Simulation summary

tetragonal barium imide in I4mm; the Bethe-Salpeter equation (on r2SCAN's bands); Bethe-Salpeter binding energy E$_{b}$ of the first singlet exciton: 0.263 eV; splitting between the lowest singlet and the lowest bright exciton: 0.000 meV; total oscillator strength density of the lowest-lying bright exciton: 0.51 per nm³
orthorhombic Sc$_{2}$InGa in Pmmm; DFT-r2SCAN; density: 5.57 g/cm^3; ΔE vs. competing phases: 47 meV atom⁻¹; E$_{coh}$: 3.90 eV/atom; DOS at E$_{F}$: 0.58 per eV per atom
hexagonal cobalt(II) telluride in P6$_{3}$/mmc, on the lattice of RhTe; DFT-PBE; net magnetic moment μ: 0.57 μB per atom
monoclinic AlHfO$_{2}$N in C2/m; DFT-r2SCAN; cell volume per atom: 11.7 Å³ per atom